Simulation summary

compound, space group, functional, bulk modulus B [GPa], experiment
LaYMg2, No. 123, r2SCAN, 38, -
MnAu7, No. 225, r2SCAN, 144, -
ScPt5S, No. 123, SevenNet-l3i5 (machine-learned potential), 202, -
SrAg2Se2, I4/mmm, PET-OMAD-S+D3(BJ) (machine-learned potential), 59, -
Mn2RhPt9, No. 123, r2SCAN, 237, -
CaY2Cu, No. 123, r2SCAN, 42, -
SrYPt2P2, P-3m1, r2SCAN, 111, -
NiCo3Se8, No. 12, r2SCAN+rVV10, 63, -
Sr2InGe, P21/m, r2SCAN, 36, -
Sn2O(C4O4)·H2O, C2/m, r2SCAN+rVV10, 36, -
Cr6IrRh, Pm-3, PET-OMat-S (machine-learned potential), 227, -
hexagonal CrH, -, r2SCANh, 101, "bulk modulus = 248 GPa (298 K, DAC XRD compression)"
Ag2GeSiS4, No. 31, r2SCAN, 47, -
Ba2AlF7, No. 15, r2SCAN, 54, -
Mn3Sn2, No. 62, r2SCAN, 70, -
WTeSe, No. 187, r2SCAN+rVV10, 46, -
AuAl, No. 19, r2SCAN, 111, -
Ca4InO5, No. 87, r2SCAN, 117, -
CeScSi, No. 139, r2SCAN, 62, -
Mg2MoB6, No. 191, r2SCAN, 199, -
Ti2Rh3In2, No. 166, r2SCAN, 148, -
LiBa2AlS4, No. 11, r2SCAN, 46, -
SmIrSb, No. 62, r2SCAN, 131, -
NaBa2IO6, No. 225, r2SCAN, 88, -